Calculated properties

When P (P-3m1) is calculated with r2SCAN+rVV10, the mean P Bader volume is 21.6 Å^3.
When HgCd2S2Se (R3m) is calculated with hybrid DFT (HSE06), the calculated minimum direct band gap is 0.934 eV.
When HgCd3S4 (Pmn21) is calculated with r2SCAN+rVV10, the average volume per atom is 25 A^3/atom.
When the Cu6Sn5 (001) [C2/c]/P (010) [Cmce] interface is calculated with r2SCAN+rVV10, the shortest distance across the interface is 2.21 angstrom and the dipole-induced potential shift at the interface is -0.12 eV.
When ZrZn (Pnma) is calculated with DFT (r2SCAN), the interband ε2 at 3 eV is 12 and the interband ε2 at 5 eV is 6.3.
We ran hybrid DFT (HSE06) on Ta2NbV3Mn6 (Cmmm) (+2% equibiaxial strain in (010)) and found that its calculated band gap is 0.0 eV.
When ordered Cd0.25Mg0.75S0.5Te0.5 (Pm) is calculated with PET-MAD-S 1.6 (machine-learned potential), the minimum optical phonon frequency ω_min at the Γ point (imaginary modes negative) is 45.67 cm^-1.
When Ag2ZnAuF6 (P-1) is calculated with hybrid DFT (HSE06), the size of the largest magnetic moment inside any gold atomic sphere is 0.56 μB.
When P63/mmc Mg(0001) on P-3m1 Pd3P2S8(0001) is calculated with r2SCAN+rVV10 with HSE06 band edges (remark: this method failed a lab check: a barrier's change between two metals on one substrate), the ΦBn is 0.51 eV and the ΦBp is 2.01 eV.
We ran r2SCAN+rVV10 on a-Te0.39S0.32Si0.29 (remark: a learned potential made the glass) and found that its mass density ρm is 3.466 g/cm^3, its elastic modulus is 14.145 GPa, its average CN is 2.597, its mean bond length ⟨d⟩ is 2.364 angstrom and its formation energy is -0.287 eV atom⁻¹.
We ran PBEsol+DMFT on Co2Ag3Al3 (P4/mmm) (2.5 GPa) and found that its maximum dynamically screened moment of a d shell in the paramagnetic state is 0.368 μB, its max. instantaneous d moment is 1.372 μB and its quasiparticle mass enhancement 1/Z is 1.651.
When CsTl2YI6 (R3) is calculated with r2SCAN+rVV10, the Cs-site Vzz is 3.54 ×10²¹ V/m², the Cs quadrupolar asymmetry parameter ηQ is 0.00, the absolute value of eQV_zz/h at the cesium nucleus is 0.293 MHz, the highest-frequency Cs NQR line is 0.063 MHz, the Y-site Vzz is -0.83 ×10²¹ V/m² and the Y quadrupolar asymmetry parameter ηQ is 0.00.
When the (0001) trigonal Na3InCl6 surface (P-31c) (12.4 Å thin film) is calculated with r2SCAN+D4, the E_vac − E_VBM is 8.7 eV.
When Ba2MgHfS5 (Cmc2_1) is calculated with r2SCAN+rVV10 (remark: without LO-TO splitting), the highest optical phonon frequency at Γ is 428 cm^-1.
We ran DFT (r2SCAN) on YAlCO (P6_3mc) and found that its me* in the ab plane is 0.38 m₀ and its effective electron mass in the c direction is 1.6 m₀.
When Ca2GaMoO6 (P21/c) is calculated with r2SCAN+U, the bulk modulus is 180 GPa.